DFT results

When MgPdPt6 (P4/mmm) is calculated with DFT-r2SCAN, the formation energy is -0.34 eV per atom.

When Cs4CaF5 (I4/m) is calculated with DFT-r2SCAN, the volume is 29.0 Å³ per atom.

When Mg2Ti2Pt3 (R3m) is calculated with DFT-r2SCAN, the plasma frequency is 0.33 eV, the rms Fermi velocity is 2.03 ×10⁵ m/s, the resistivity times mean free path is 963 ×10⁻¹⁶ Ω m², the lowest plasma frequency is 0.31 eV, the highest plasma frequency is 0.37 eV and the resistivity times mean free path along best axis is 828 ×10⁻¹⁶ Ω m².

We ran r2SCAN+rVV10 with HSE06 band edges on Ba on Sn's site in BaSnS3 (Pnma) (remark: further charges may be stable) and found that its emission width at 300 K (hole capture at charge -2) is 0.31 eV.

When Ru2Ge3 (P-4c2) is calculated with a fit to the RPA's screening (on r2SCAN's bands), the inverse range of the screening is 1.44 Å⁻¹.

We ran r2SCAN+rVV10 with HSE06 band edges on a CdSnP2(110) [I-42d]/CdTe(110) [F-43m] junction and found that its valence offset (film less substrate) is 0.517 eV and its conduction offset (film less substrate) is 0.425 eV.

We ran SevenNet-l3i5 (machine-learned potential) on MgCd3S2Se2 (R-3m) (remark: without LO-TO splitting) and found that its highest zone-center phonon is 257 cm⁻¹.

We ran DFT-r2SCAN on PbMn2Cl6 (P-31m) (+2% uniaxial strain along [0001]) (remark: doubtful) and found that its electron effective mass is 1.16 electron masses.

We ran HSE06+BSE on cubic ZnO2 (-4.5% biaxial strain in the (001) plane, other dimensions held) and found that its binding energy of the lowest direct exciton is 1.204 eV, its energy of the lowest bright exciton is 3.514 eV and its refractive index at 589 nm with excitons is 1.914.

We ran DFT-r2SCAN on CaMgBe2H8 (P-3) and found that its formation energy is -0.31 eV per atom.

We ran Kwant, on bands from HSE06 with spin-orbit coupling on defect chalcopyrite ZnGa2S4 (I-4) and found that its peak forward tunnelling current is -3.6 log₁₀ of A/cm², its tunnelling resistance at zero bias is 1.94 log₁₀ of Ω cm² and its tunnelling current at a reverse bias of 0.3 V is -1.2 log₁₀ of A/cm².

We ran DFT-r2SCAN on SmRuSi (P4/nmm) and found that its unscreened plasma energy of free electrons is 3.33 eV, its least unscreened plasma energy over polarisations is 3.16 eV, its lowest plasmon is 16.35 eV, its sunlight absorbed by an opaque piece is 50 %, its daylight through a 10 nm film is 28 % and its width of hyperbolic range is 0.00 eV.

We ran DFT-HSE06 on TiGeO4 (I-4) (on the lattice of SiGeO4) (remark: doubtful: two programs disagree under PBEsol) and found that its calculated band gap is 6.19 eV.

When MoCr3 (Fm-3m) is calculated with DFT-r2SCAN, the reflectance (450 nm) is 61 %, the reflectance (550 nm) is 61 %, the reflectance (633 nm) is 59 % and the reflectance (650 nm) is 58 %.

When PbTe (P6_3/mmc) (+1.6% uniaxial strain along [11-20], other dimensions held) is calculated with DFT (LDA) (remark: doubtful: the smearing may have much effect on the result), the lowest optical phonon at the zone centre (negative if imaginary) is 37.05 cm⁻¹.

We ran DFT-PBEsol on Hf3TiIr4 (Imm2) (-0.5% biaxial strain in the (100) plane) and found that its lowest optical phonon at the zone centre (negative if imaginary) is 68.20 cm⁻¹.

We ran HSE06+D3 on C4H10N4O2 (P2_1/c) (+3.6% shear strain between [010] and [001]) and found that its mean distance to the nearest neighbour is 1.085 Å, its shortest distance from H to its first shell of neighbours is 0.991 Å and its longest distance from H to its first shell of neighbours is 1.094 Å.

We ran DFT-r2SCAN on Rb2Pb(OH)6 (R-3) and found that its electrons per atom (filled shells, Rb 4p) is 6.0, its band centre from the valence band top (filled shells, Rb 4p) is -8.27 eV, its electrons per atom (filled shells, Pb 6s) is 1.0, its band centre from the valence band top (filled shells, Pb 6s) is -6.82 eV, its electrons per atom (filled shells, Pb 6p) is 1.0 and its band centre from the valence band top (filled shells, Pb 6p) is -3.26 eV.

We ran DFT-r2SCAN on ZrCoNi6 (P4/mmm) and found that its magnetic moment is 0.50 μB per atom.

When FrK2F3 (P-3m1) is calculated with DFT-HSE06, the lowest optical phonon at the zone centre (negative if imaginary) is 48.58 cm⁻¹.

When RbAuH3 (I4/mmm) is calculated with DFT-r2SCAN, the electron mass (in the ab plane) is 0.34 m_e and the electron mass (along c) is 9.8 m_e.

When the (10-11) surface of MoSn2 (P6222) is calculated with r2SCAN+rVV10, the work function is 4.33 eV.

We ran DFT-r2SCAN on CoPdNi10 (Imm2) and found that its lattice constant a is 2.502 Å, its lattice constant b is 8.180 Å and its lattice constant c is 12.87 Å.

When AcIr2 (Fd-3m) is calculated with DFT-r2SCAN, the bulk modulus is 172 GPa.

We ran DFT-r2SCAN on NbV2Au2 (I4/mmm) and found that its log moment slope with log volume is 2.26 and its hydrostatic bulk modulus is 146 GPa.

When Y2PdZn (P4/mmm) is calculated with DFT-r2SCAN, the interband ε2 (0.5 eV) is 48, the interband ε2 (0.75 eV) is 30, the interband ε2 (1 eV) is 24, the interband ε2 (1.25 eV) is 16, the interband ε2 (1.5 eV) is 10 and the interband ε2 (2 eV) is 8.8.

When NaZnInCl4 (P21/m) is calculated with r2SCAN+rVV10, the quadrupole coupling size (Zn) is 3.35 MHz, the highest NQR line (Zn) is 0.939 MHz, the field gradient Vzz (In) is -2.99 ×10²¹ V/m², the field gradient's asymmetry (In) is 0.22, the quadrupole coupling size (In) is 55.9 MHz and the highest NQR line (In) is 9.27 MHz.

We ran DFT-PBEsol on HfNb2N (P4/nmm) and found that its lowest optical phonon at the zone centre (negative if imaginary) is 71.14 cm⁻¹, its resistivity from phonons at 300 K (in the basal plane) is 28.95 μΩ cm, its resistivity from phonons at 300 K (along c) is 48.01 μΩ cm, its electron-phonon coupling constant λ is 0.582 and its electrons' mean free path at 300 K is 4.010 nm.

We ran r2SCAN+rVV10 with HSE06 band edges on ZrSiO4(110) [I4_1/amd] covered by Ta2Ni(110) [I4/mcm] (remark: this method failed a lab check: a barrier's change between two metals on one substrate) and found that its electron barrier is 1.51 eV and its hole barrier is 4.98 eV.

We ran r2SCAN+rVV10 on Na2Pb3S4 (C2/m) and found that its nearest neighbours (Pb–S) is 2.69 Å and its nearest neighbours (Na–S) is 2.72 Å.

We ran DFT-r2SCAN on KBH4 (P42/nmc) and found that its electron effective mass is 0.66 electron masses.

When interstitial F next to interstitial F in CaF2 (Fm-3m) is calculated with DFT-HSE06, the net spin moment (charge 0) is 2 μB, the net spin moment (charge -1) is 1 μB and the net spin moment (charge -2) is 0 μB.